| compound | space group | case | functional | surface energy σ [J/m^2] |
|---|---|---|---|---|
| Ti₃SnN₂ | P6₃/mmc, #194 | (101̄0) face | r2SCAN | 1.36 |
| scheelite-type CaSeO₄ | - | (114) face | r2SCAN | 0.63 |